## monoclinic gallia, gallium–sulfur complex (Ga_i–S_O)
HSE06 results
remark: S_O–Ga_i(+5) may not be converged
total magnetisation (charge state +5): 0 Bohr magnetons